r²SCAN+rVV10 predicts that BiAl2Se4 [P4/nnc, #126] has an energy above hull of 0.0 meV/atom, a cohesive energy of 3.83 eV/atom, a density of 5.09 g/cm³ and a formation energy with spin-orbit coupling of -0.827 eV/atom.
r²SCAN+rVV10 gives C12H10O12Pb3 [C2/c] an energy above hull of 115 meV/atom, a cohesive energy of 5.12 eV/atom, a density of 4.22 g/cm³ and a formation energy with spin-orbit coupling of -0.784 eV/atom.
r²SCAN+rVV10 gives Sn2SeBrCl [P2/c] an energy above hull of 100 meV/atom, a cohesive energy of 3.20 eV/atom, a density of 4.55 g/cm³ and a formation energy with spin-orbit coupling of -0.704 eV/atom.
DFT (r2SCAN) gives Sr3Lu(BO3)3 [R-3] an energy above hull of 0.0 meV/atom, a cohesive energy of 6.54 eV/atom and a density of 5.03 g/cm³.
r²SCAN+U predicts that GaCrF6 [R-3, #148] has an energy above hull of 1 meV/atom and a density of 4.21 g/cm³.
r²SCAN+U gives Bi6NpO12 [R-3, #148] an energy above hull of 0.0 meV/atom and a density of 9.04 g/cm³.
r²SCAN+rVV10 predicts that Ba8Sb4OF2 [I4/mmm, #139] has an energy above hull of 7 meV/atom, a cohesive energy of 4.37 eV/atom, a density of 5.34 g/cm³ and a formation energy with spin-orbit coupling of -2.128 eV/atom.
r²SCAN+rVV10 gives Na3AcNp2Te6 [C2/m] an energy above hull of 3 meV/atom, a cohesive energy of 4.11 eV/atom, a density of 6.26 g/cm³ and a formation energy with spin-orbit coupling of -1.398 eV/atom.
DFT (r2SCAN) gives Cs4LiPu3O12 [Fmm2, #42] an energy above hull of 35 meV/atom, a cohesive energy of 4.84 eV/atom, a density of 6.97 g/cm³ and a formation energy with spin-orbit coupling of -2.495 eV/atom.
r²SCAN+rVV10 predicts that K6TlBr8 [P-31m] has an energy above hull of 70 meV/atom, a cohesive energy of 2.98 eV/atom, a density of 3.41 g/cm³ and a formation energy with spin-orbit coupling of -1.650 eV/atom.
DFT (r2SCAN) gives Ba2CrUS6 [C2/m, #12] an energy above hull of 0.0 meV/atom, a cohesive energy of 4.94 eV/atom, a density of 5.18 g/cm³ and a formation energy with spin-orbit coupling of -1.875 eV/atom.
r²SCAN+rVV10 gives Sr2SnSe3 [P-3m1] an energy above hull of 51 meV/atom, a cohesive energy of 4.28 eV/atom, a density of 4.98 g/cm³ and a formation energy with spin-orbit coupling of -1.695 eV/atom.
r²SCAN+U gives GdCrO3 [Pnma] an energy above hull of 0.0 meV/atom and a density of 7.63 g/cm³. In experiments on it, the density is 7.662 g/cm³ (perovskite, from unit-cell volume).
DFT (r2SCAN) gives EuIr4In2Ge4 [I-42m, #121] an energy above hull of 0.0 meV/atom, a cohesive energy of 5.20 eV/atom, a density of 11.4 g/cm³ and a formation energy with spin-orbit coupling of -0.543 eV/atom.
DFT (r2SCAN) predicts that Ba2MgB2S6 [R-3m, #166] has an energy above hull of 73 meV/atom, a cohesive energy of 4.70 eV/atom and a density of 3.43 g/cm³.
DFT (r2SCAN) gives RbHTeOF4 [C2/c, #15] an energy above hull of 0.0 meV/atom, a cohesive energy of 3.65 eV/atom, a density of 3.86 g/cm³ and a formation energy with spin-orbit coupling of -2.178 eV/atom.